Within Stillinger-Weber (force field), greenockite (CdS) (biaxially strained by +1% in the (10-10) plane) is found to have a lowest optical phonon at the zone centre (negative if imaginary) of 95.18 cm⁻¹.
intermetallic Al₂NbRu₃ in P4/mmm was studied in PET-OMAD-S (machine-learned potential), where its lowest optical phonon at the zone centre (negative if imaginary) equals 111.9 cm⁻¹.
Within PBE+D3(BJ), Bi₂Te₂ClI in P3m1 is found to have a lowest optical phonon at the zone centre (negative if imaginary) of 20.02 cm⁻¹.
Within CHGNet 0.3.0 (machine-learned potential), the niobium oxide Nb₂O₅ in Pmmn is found to have a lowest optical phonon at the zone centre (negative if imaginary) of 28.46 cm⁻¹.